compound & space group & case & functional & remark & γ$_{surf}$ [J/m^2] \\
\hline
BeSnAsP & Cc & (22-1) surface & r²SCAN+rVV10 & may be polar & 1.17 \\
orthorhombic SrSnO3 & Pnma & (112) surface & r²SCAN & - & 1.40 \\
ZrAs & Cmcm & (111) surface & r²SCAN & - & 0.81 \\
(010)-oriented TiVO$_{4}$ surface & P2$_{1}$/m, #11 & 5.5-Å-thick slab & PBEsol+SOC & doubtful: it includes the strain energy of another functional's geometry & 0.27 \\
(111)-oriented Ho$_{6}$Tl$_{2}$C surface & Fm$\bar{3}$m, #225 & - & r²SCAN & - & 1.00 \\
(110)-oriented TaNbW$_{2}$ surface & Fm$\bar{3}$m, #225 & 9.1-Å-thick slab & PET-OMAD-S (machine-learned potential) & - & 2.97 \\
(210)-oriented ZrTaN$_{2}$ surface & P4/mmm, #123 & - & r²SCAN & - & 1.77 \\
La₃GaOS₅ (001) & Pnma & S-terminated, with GaS beneath & r²SCAN & - & 0.48 \\
(001)-oriented Ni$_{3}$Pd$_{13}$ surface & Amm2, #38 & - & r²SCAN & - & 1.76 \\
(001)-oriented Ti$_{2}$SnO$_{6}$ surface & C2/m, #12 & - & r²SCAN & - & 0.78 \\
(001)-oriented Ca$_{9}$Nb$_{2}$O$_{9}$ surface & I4/mmm, #139 & - & r²SCAN & - & 0.75 \\
(100)-oriented Ta$_{3}$As surface & I$\bar{4}$, #82 & 12.9-Å-thick slab & PBEsol & - & 2.54 \\